compound, space group, theory, layer net moment [μB per formula unit], layer thickness between outermost nuclei [Å], layer strain when freed [%], layer spacing in the crystal [Å], shortest contact between layers [Å]
trigonal palladium(II) fluorosulfate, "P-3, no. 147", r2SCAN+rVV10, 2, 6.42, -0.3, 6.91, 2.92